First-principles data

Q: What does r²SCAN+SOC give for positive charge carriers (holes) in HfCa$_{2}$O$_{4}$ (space group Pbam, No. 55)?
A: The max. power factor/τ (T = 300 K) is 12 ×10¹⁰ W/(m K² s), the max. power factor/τ (T = 600 K) is 21 ×10¹⁰ W/(m K² s) and the max. power factor/τ (T = 900 K) is 26 ×10¹⁰ W/(m K² s).

Q: What does HSE06+SOC give for electrons in Ca4LuO(BO3)3 (space group Cm)?
A: The max. power factor/τ (T = 300 K) is 3.2 ×10¹⁰ W/(m K² s), the max. power factor/τ (T = 600 K) is 8.5 ×10¹⁰ W/(m K² s) and the max. power factor/τ (T = 900 K) is 14 ×10¹⁰ W/(m K² s).

Task: estimate the r²SCAN+SOC result for positive charge carriers (holes) in Sr$_{2}$BaO$_{3}$ (space group P$\bar{3}$m1, No. 164).
Answer: max. power factor/τ (T = 300 K) 45 ×10¹⁰ W/(m K² s) and max. power factor/τ (T = 600 K) 68 ×10¹⁰ W/(m K² s)

Task: estimate the HSE06+SOC result for electrons in Ag2CdSiTe4 (space group I-42m).
Answer: (S²σ/τ)_max at T = 300 K subject to abs(S) ≥ 100 μV/K 1.3 ×10¹⁰ W/(m K² s) and (S²σ/τ)_max at T = 600 K subject to abs(S) ≥ 100 μV/K 13 ×10¹⁰ W/(m K² s)

Q: What does r²SCAN+SOC give for positive charge carriers (holes) in Ag$_{3}$YTe$_{3}$ (space group R$\bar{3}$, No. 148)?
A: The max. power factor/τ (T = 300 K) is 6.4 ×10¹⁰ W/(m K² s), the max. power factor/τ (T = 600 K) is 19 ×10¹⁰ W/(m K² s) and the max. power factor/τ (T = 900 K) is 32 ×10¹⁰ W/(m K² s).

Task: estimate the r²SCAN+SOC result for negative charge carriers (e⁻) in Zn$_{2}$GeSiAs$_{4}$ (space group I$\bar{4}$2m, No. 121) (remark: The undoped crystal's own electrons and holes change the coefficient by 10 μV/K or more up to 10¹⁹ per cm³ at 300 K, up to 10¹⁹ at 600 K and up to 10²⁰ at 900 K, and the second set's often at heavier doping and lower temperature too. Those values hang on the overlap, and on giving electrons and holes the same relaxation time. r2SCAN can close a real gap. HSE06 gives these bands a gap of 0.35 eV).
Answer: max. power factor/τ (T = 300 K) 3.4 ×10¹⁰ W/(m K² s), max. power factor/τ (T = 600 K) 13 ×10¹⁰ W/(m K² s) and max. power factor/τ (T = 900 K) 34 ×10¹⁰ W/(m K² s)

Q: What does r²SCAN+SOC give for negative charge carriers (e⁻) in HgAgPS$_{4}$ (space group Pc, No. 7)?
A: The max. power factor/τ (T = 300 K) is 5.0 ×10¹⁰ W/(m K² s), the max. power factor/τ (T = 600 K) is 9.3 ×10¹⁰ W/(m K² s) and the max. power factor/τ (T = 900 K) is 13 ×10¹⁰ W/(m K² s).

Task: estimate the HSE06+SOC result for positive charge carriers (holes) in GaInZnTe$_{4}$ (space group I$\bar{4}$, No. 82).
Answer: (S²σ/τ)_max at T = 300 K subject to abs(S) ≥ 100 μV/K 5.9 ×10¹⁰ W/(m K² s)

Q: What does r²SCAN+SOC give for positive charge carriers (holes) in TiNaCsO$_{3}$ (space group Cmcm, No. 63)?
A: The max. power factor/τ (T = 300 K) is 22 ×10¹⁰ W/(m K² s), the max. power factor/τ (T = 600 K) is 39 ×10¹⁰ W/(m K² s) and the max. power factor/τ (T = 900 K) is 50 ×10¹⁰ W/(m K² s).

Task: estimate the HSE06+SOC result for positive charge carriers (holes) in lithium hexafluorostannate (Li$_{2}$SnF$_{6}$) (space group P4$_{2}$/mnm, No. 136).
Answer: max. power factor/τ (T = 300 K) 6.0 ×10¹⁰ W/(m K² s), max. power factor/τ (T = 600 K) 13 ×10¹⁰ W/(m K² s) and max. power factor/τ (T = 900 K) 16 ×10¹⁰ W/(m K² s)

Q: What does r²SCAN+SOC give for negative charge carriers (e⁻) in GaZn$_{2}$AgSe$_{4}$ (space group Pm, No. 6) (remark: The undoped crystal's own electrons and holes change the coefficient by 10 μV/K or more up to 10¹⁸ per cm³ at 300 K, up to 10¹⁹ at 600 K and up to 10¹⁹ at 900 K, and the second set's often at heavier doping and lower temperature too. Those values hang on the gap, and on giving electrons and holes the same relaxation time. r2SCAN usually makes a gap too narrow. HSE06 gives these bands a gap of 0.53 eV)?
A: The (S²σ/τ)_max at T = 300 K subject to abs(S) ≥ 100 μV/K is 0.79 ×10¹⁰ W/(m K² s) and the (S²σ/τ)_max at T = 900 K subject to abs(S) ≥ 100 μV/K is 5.9 ×10¹⁰ W/(m K² s).

Q: What does r²SCAN+SOC give for holes in Ga3AlN4 (space group Pm)?
A: The (S²σ/τ)_max at T = 300 K subject to abs(S) ≥ 100 μV/K is 13 ×10¹⁰ W/(m K² s).